Task: estimate the LDA result for As1 Bi1 Ga2 [#160].
Answer: unit cell volume (hexagonal axes, Z = 3) 315.6 Å³

Q: What does GFN1-xTB (tight binding) give for C3 Ge2 Si4 Ta1 [#156]?
A: The unit cell volume (10 atoms) is 145.4 Å³.

Q: What does r2SCAN give for ZnNbF6 [P21/c]?
A: The unit cell volume (Z = 4) is 357.4 Å³ and the volume per atom is 11.17 Å³.

Q: What does r2SCAN give for Li₃Bi (lithium bismuthide) [#191]?
A: The unit cell volume (Z = 1) is 114.9 Å³.

Task: estimate the r2SCAN+rVV10 result for Au3 O4 [#14].
Answer: unit cell volume 191.1 Å³ and number of formula units Z 2

Q: What does TM give for Ag3 As2 Cs1 Rb2 [#166]?
A: The unit cell volume (hexagonal axes) is 704.6 Å³, the number of formula units Z is 3 and the volume per atom is 29.36 Å³.

Q: What does r2SCAN give for Ba2SrGa [P4/mmm]?
A: The unit cell volume is 188.1 Å³, the number of formula units Z is 1 and the volume per atom is 47.03 Å³.

Q: What does PET-OMat-S (machine-learned potential) give for Bi1 Fe1 Nb1 O6 Sr1 [#146]?
A: The unit cell volume (hexagonal axes, 30 atoms) is 417.6 Å³ and the volume per atom is 13.92 Å³.